crystal	space group	method	remark	result
rhombohedral B6 Ba2 Ca1 O12	R-3c, #167	r2SCAN meta-GGA	-	highest phonon frequency 1541 cm-1; mean phonon frequency 573 cm-1; Debye temperature of the mean phonon frequency 1100 K; widest phonon gap 184 cm-1; zero point energy 106.6 meV/atom; isochoric specific heat at 298 K 0.550 J/(g K)
rhombohedral Cr1 F6 W1	R-3, #148	r2SCAN+U shifted to the HSE06 gap	-	refractive index at long wavelengths 1.68; electronic permittivity 2.83; refractive index at 589 nm 1.73; birefringence at long wavelengths 0.024; birefringence at 589 nm 0.033; onset of direct absorption at 1 per μm 3.32 eV
tetragonal Ca1 Ir2 Pb1 Si1	I4mm, #107	vdW-DF-cx	-	density of states within about 0.2 eV of the Fermi level 0.311 states/eV per atom
orthorhombic Al1 C1 Ti3	Cmcm, #63	r2SCAN meta-GGA	-	permittivity at 633 nm (ε1) 3.6; permittivity at 633 nm (ε2) 19
monoclinic Cu2 Se2 Te1 Zr1	C2/m, #12	r2SCAN + spin-orbit coupling	The undoped crystal's own electrons and holes change the coefficient by 10 μV/K or more up to 10¹⁸ per cm³ at 300 K, up to 10¹⁹ at 600 K and up to 10²⁰ at 900 K, and the second set's often at heavier doping and lower temperature too. Those values hang on the gap, and on giving electrons and holes the same relaxation time. r2SCAN usually makes a gap too narrow. HSE06 gives these bands a gap of 0.57 eV	undoped Seebeck coefficient with scattering by density of states (300 K) 303 μV/K; undoped Seebeck coefficient with scattering by density of states (600 K) 196 μV/K; undoped Seebeck coefficient with scattering by density of states (900 K) 153 μV/K
In3Zr in contact with a-SiO2	-	r2SCAN with HSE06 band edges	a learned potential made the glass; doubtful	hole barrier 5.115 eV
monoclinic Co2 Ga4 Y3	C2/m, #12	r2SCAN meta-GGA	metallic, and in good metals electrons carry most of the heat	bulk over shear modulus 1.61; longitudinal sound speed 4.91 km/s; transverse sound speed 2.86 km/s; mean sound speed 3.18 km/s; Debye temperature 351 K; minimum lattice thermal conductivity 0.82 W/(m K)
Ag2RhF8	C2/m	r2SCAN meta-GGA	-	energy above hull 43 meV/atom; cohesive energy 3.13 eV/atom; density 5.16 g/cm³